First-principles data

Compound	Functional	Remark	Static dielectric constant
amorphous Ge$_{50}$Sb$_{20}$Se$_{30}$	r²SCAN	a learned potential made the glass	26.9
amorphous 50.4In$_2$O$_3$-37.4SiO$_2$-12.2Ga$_2$O$_3$ (mol%)	r²SCAN	a learned potential made the glass	11.957
amorphous Ge$_{26}$Se$_{61}$S$_{13}$	r²SCAN	a learned potential made the glass	7.664
amorphous Ge$_{36}$As$_{20}$Se$_{44}$	r²SCAN	a learned potential made the glass	14.806
amorphous 74.2SiO$_2$-22.7CaO-3.1P$_2$O$_5$ (mol%)	r²SCAN	a learned potential made the glass	5.601
amorphous La53Hf23Zr17Si7 oxide	r²SCAN	a learned potential made the glass	22.632
amorphous Ge$_{21}$As$_9$Se$_{70}$	r²SCAN	a learned potential made the glass	8.172
amorphous Al47Si24Y19Ti10 oxide	r²SCAN	a learned potential made the glass	9.369
amorphous Ta57Ga31Hf12 oxide	r²SCAN	a learned potential made the glass	14.449
amorphous Ge$_{36}$As$_{21}$Se$_{25}$S$_{18}$	r²SCAN	a learned potential made the glass	15.5
amorphous 76ZrO$_2$-17Ta$_2$O$_5$-7HfO$_2$ (mol%)	r²SCAN	a learned potential made the glass	22.356
amorphous 27.7In$_2$O$_3$-18.2Al$_2$O$_3$-27.7ZnO-26.3SnO$_2$ (mol%)	r²SCAN	a learned potential made the glass	14.948
amorphous Al57Y33Hf10 oxynitride with 22% N	r²SCAN	a learned potential made the glass	14.0
amorphous Ge34As26Se31Te9	r²SCAN	a learned potential made the glass	17.209
amorphous 39.7La$_2$O$_3$-52.9ZrO$_2$-7.4Nb$_2$O$_5$ (mol%)	r²SCAN	a learned potential made the glass	25.6
amorphous As$_{45}$S$_{34}$Se$_{21}$	r²SCAN	a learned potential made the glass	10.329